DFT results

r2SCAN+rVV10 run on Rb2AgRhBr6 in P-3m1 finished: cell volume V (10 atoms) = 306.1 Å³, volume per atom = 30.61 Å³
HSE run on Ba₂OHI in C2/m, #12 finished: volume of the conventional unit cell (Z = 4) = 578.0 Å³, volume per atom = 28.90 Å³
HSE run on Sm2MnRhO6 in P-1 finished: volume of the conventional unit cell (20 atoms) = 233.0 Å³
GGA-PBEsol run on Mg₅SeS₃Te in Cm, #8 finished: unit-cell volume = 392.9 Å³, number of formula units Z = 2